Calculations on SnGe2Te3 (P21/m) with MACE-MPA-0 (machine-learned potential) yield a volume of the unit cell (12 atoms) of 385.9 Å³ and a volume per atom of 32.16 Å³.
Calculations on YInO3 (R3c) with HSEsol yield a cell volume V (hexagonal axes, 30 atoms) of 396.2 Å³ and a volume per atom of 13.21 Å³.
With PBEsol, we obtain for Nb4Co3 (P6/mmm) a cell volume V (7 atoms) of 98.95 Å³.
With r2SCAN, we obtain for Zr7Ta8CrC16 (P-1) a volume of the unit cell of 378.2 Å³ and a number of atoms in the cell of 32.
Calculations on NaNbS3 (R-3) with r2SCAN yield a cell volume (hexagonal axes) of 683.7 Å³, a number of atoms in the cell of 30 and a volume per atom of 22.79 Å³.
With r2SCAN, we obtain for Co3NiRh4Ga8 (Pm-3m) a unit cell volume (Z = 1) of 205.1 Å³.
With r2SCAN, we obtain for KZnBi (P4/nmm) a unit cell volume (6 atoms) of 184.4 Å³.
Calculations on AuAgSn (R3m) with PET-OMAD-S (machine-learned potential) yield a conventional cell volume (hexagonal axes, Z = 3) of 177.7 Å³.
With r2SCAN, we obtain for Bi24O33(AsO4)2 (P222) a unit-cell volume of 1089 Å³, a number of atoms in the cell of 67 and a volume per atom of 16.26 Å³.
With r2SCAN, we obtain for Tb2Pd2Sn (P4/mbm) a unit-cell volume of 219.1 Å³ and a number of formula units Z of 2.
With r2SCAN, we obtain for Na3TmSi2O7 (P63) a cell volume V (Z = 6) of 1034 Å³ and a volume per atom of 13.25 Å³.
With PBEsol, we obtain for Al5InP2As3Sb (Cm) a conventional cell volume (24 atoms) of 571.2 Å³.
Calculations on Ba2CaSeO6 (Fm-3m) with r2SCAN+rVV10 yield a unit cell volume of 545.6 Å³ and a number of atoms in the cell of 40.
Calculations on ZnFeO2 (P42/mmc) with r2SCAN+U yield a volume of the unit cell of 96.40 Å³ and a number of atoms in the cell of 8.
With LDA, we obtain for AuI (C2/m) a unit-cell volume (8 atoms) of 259.1 Å³.
Calculations on CdTe (P63/mmc) with PBEsol yield a volume of the unit cell (Z = 2) of 108.5 Å³.